Calculated properties

[r2SCAN] ordered CdSe0.5S0.5 (space group P3m1): unit cell volume = 108.6 Å³, number of atoms in the cell = 4
[r2SCAN] SrZrSb (space group P4/nmm): unit cell volume = 177.4 Å³, number of formula units Z = 2, volume per atom = 29.56 Å³
[PET-OMat-S (machine-learned potential)] Ru3HgC (space group Pm-3m): unit cell volume (5 atoms) = 69.02 Å³
[PBEsol] BaInSnH (space group P3m1): unit cell volume = 102.0 Å³, number of formula units Z = 1
[HSE06] PbSrPBr (space group R3m): unit cell volume (hexagonal axes) = 385.8 Å³, number of formula units Z = 3, volume per atom = 32.15 Å³
[PBE+rVV10L] Ti3InN4 (space group Pm-3m): unit cell volume = 83.71 Å³, number of atoms in the cell = 8
[r²SCAN+rVV10] ordered W0.5Mo0.5SSe (space group P-6m2): unit cell volume (6 atoms) = 115.9 Å³
[r2SCAN] W3Mo4Cr (space group P4/mmm): unit cell volume = 122.2 Å³, number of atoms in the cell = 8
[r²SCAN+D4] LiZrTe2 (space group P-3m1): unit cell volume = 99.28 Å³, number of atoms in the cell = 4
[r2SCAN] AgInTeSe (space group P1): unit cell volume (12 atoms) = 300.6 Å³
[r2SCAN] Zn2Sn2BiP2As (space group C2): unit cell volume = 413.7 Å³, number of atoms in the cell = 16, volume per atom = 25.86 Å³
[SG4] AgLiAl2Te4 (space group I-4): unit cell volume = 471.6 Å³, number of atoms in the cell = 16
[rev-vdW-DF2] Ge3S4Se2 (space group C2/m): unit cell volume = 382.7 Å³, number of formula units Z = 2
[r²SCAN+rVV10] RhTiS3 (space group R-3): unit cell volume (hexagonal axes) = 514.8 Å³, number of formula units Z = 6, volume per atom = 17.16 Å³
[LDA] Ba2SrCd2 (space group P-3m1): unit cell volume (Z = 1) = 172.7 Å³
[PET-OMAD-S (machine-learned potential)] stishovite (SiO2) (space group P42/mnm): unit cell volume (6 atoms) = 47.18 Å³, volume per atom = 7.864 Å³